| formula | symmetry | method | unit cell volume (Z = 2) [Å³] | volume per atom [Å³] |
|---|---|---|---|---|
| ZrTe₂S₆ | C2/m | r²SCAN+D3(BJ) | 438.7 | 24.37 |